[r2SCAN+rVV10] C10H20MoN2O2 (P-1): nearest neighbours (H–C) = 1.08 Å, nearest neighbours (C–O) = 1.27 Å, nearest neighbours (N–C) = 1.34 Å, nearest neighbours (Mo–Mo) = 2.06 Å
[DFT-r2SCAN] CaScAu2Ga2 (P-3m1): electrons per atom (filled shells, Sc 3d) = 1.9, band centre from the Fermi level (filled shells, Sc 3d) = -2.26 eV, electrons per atom (filled shells, Au 5d) = 9.6, band centre from the Fermi level (filled shells, Au 5d) = -5.14 eV, electrons per atom (filled shells, Ga 4s) = 1.4, band centre from the Fermi level (filled shells, Ga 4s) = -6.52 eV
[r2SCAN with HSE06 band edges] SrSc2S4 (Pnma), F on S's site, site 4c at 0.09 0.25 0.57, in the growth that favours it most: formation energy with Fermi level in mid gap = 0.09 eV
[DFT-r2SCAN] orthorhombic La2PdTe3 (Pnma): r2SCAN gap without the coupling = 0.47 eV
[DFT-r2SCAN] triclinic Mg15BeSnSi15As24P8(1-10) surface (P1) (remark: may be polar): surface energy = 0.77 J/m2
[DFT-HSE06] tetragonal Cd2SnGeP4 (I-4), aluminum dopant on a tin site (remark: further charges may be stable): transition level above valence band (+1/-1) = 0.03 eV, transition level below conduction band (+1/-1) = 1.37 eV
[DFT-r2SCAN] orthorhombic Ho2UO6 (Immm): distance to the next valence band = 0.50 eV
[r2SCAN+rVV10] orthorhombic MgBeTe2 (Pmn21), calculated at 600 K: frequency below which heat is carried in 100 nm grains (50%) = 61 cm-1, frequency below which heat is carried in 100 nm grains (90%) = 108 cm-1
[r2SCAN+rVV10] ReBr3 (R-3m): elastic constant (C11) = 36.1 GPa, elastic constant (C12) = 15.9 GPa, elastic constant (C13) = 10.5 GPa, elastic constant (C33) = 13.1 GPa, elastic constant (C44) = 10.3 GPa, elastic constant (C14) = -4.2 GPa
[PBE0] cubic BN, boron monovacancy (remark: v_B(-3) may not be converged): transition level above valence band (-2/-3) = 3.88 eV
[r2SCAN+rVV10] monoclinic CuPdTe3 (P21/m): field gradient Vzz (Cu) = -1.55 ×10²¹ V/m², field gradient's asymmetry (Cu) = 0.68, quadrupole coupling size (Cu) = 8.22 MHz, highest NQR line (Cu) = 4.41 MHz, field gradient Vzz (Pd) = -0.34 ×10²¹ V/m², field gradient's asymmetry (Pd) = 1
[DFT-r2SCAN] a-CoHfZr (atomic ratio Co:Hf:Zr = 71:20:9) (remark: a learned potential made the glass; this method failed its lab check): vibrational thermal conductivity at 300 K = 0.58 W/(m K)
[DFT-HSE06] rhombohedral KYCdSeS2 (R3m): calculated band gap = 2.82 eV
[DFT-r2SCAN] monoclinic Ho(OH)2Cl (P21/m): Frohlich coupling (hole) = 4.6, Frohlich coupling (electron) = 3.5
[DFT-r2SCAN] tetragonal Sr2ScAg3Sn4 (P-4m2): absorption of a small sphere in water (400 to 700 nm) = 21 μm²/μm³, absorption of a small sphere in water (700 to 1350 nm) = 6.0 μm²/μm³
[DFT-r2SCAN] tetragonal CuIn2Ga8 (P4/mmm): interband ε2 (0.5 eV) = 158, interband ε2 (0.75 eV) = 129, interband ε2 (1 eV) = 104, interband ε2 (1.25 eV) = 59, interband ε2 (1.5 eV) = 40, interband ε2 (2 eV) = 21